{"formula": "SnSiO4", "sg": "Pmmm", "xc": "rigid-ion Morse (force field)", "unit cell volume [Å³]": 122.0, "number of formula units Z": 2, "volume per atom [Å³]": 10.17}
{"formula": "Tl5Cu3Br9", "sg": "Cm", "xc": "r²SCAN+rVV10", "volume of the unit cell [Å³]": 993.8, "number of atoms in the cell": 34}
{"formula": "ScNiZn3Bi4", "sg": "P1", "xc": "r²SCAN+rVV10", "cell volume V (Z = 8) [Å³]": 1683}
{"formula": "Si3PCl", "sg": "P2_1/m", "xc": "r²SCAN+rVV10", "conventional cell volume [Å³]": 229.8, "number of atoms in the cell": 10}